Computed values

- Ti2MoIr2CoAl2 in P-4m2: PBEsol+DMFT electronic heat capacity coefficient γ 22.496 mJ/(mol K²)
- La4Cd3Tl in R-3m: r2SCAN meta-GGA energy above hull 6 meV/atom, cohesive energy 3.05 eV/atom, states at Fermi level 0.94 per eV per atom, unenhanced Sommerfeld coefficient 17.68 mJ/(mol K²), density 7.42 g/cm³, formation energy with spin-orbit coupling -0.434 eV/atom
- Sr4HfO6 in R-3c: r2SCAN meta-GGA vibrational entropy (50 K) 24 J/(mol K), vibrational entropy (100 K) 85 J/(mol K), vibrational entropy (200 K) 198 J/(mol K), vibrational entropy (298 K) 286 J/(mol K), vibrational entropy (600 K) 462 J/(mol K), vibrational entropy (1000 K) 598 J/(mol K)
- RuCo2PtAl4 in P4/mmm: PBEsol+DMFT electronic heat capacity coefficient γ 10.656 mJ/(mol K²)